DFT results

Formula & Symmetry & Method & Unit-cell volume [Å³] & Number of atoms in the cell & Volume per atom [Å³] \\
\hline
titanium molybdenum aluminum carbide (Ti3Mo3Al2C4) & P-3m1 & SevenNet-l3i5 (machine-learned potential) & 153.3 & 12 & 12.77 \\